Simulation summary

| formula | symmetry | theory | nonpolar reference energy per atom above the polar state [meV per atom] |
|---|---|---|---|
| KIO2F2 | Pca21 | r2SCAN | 203 |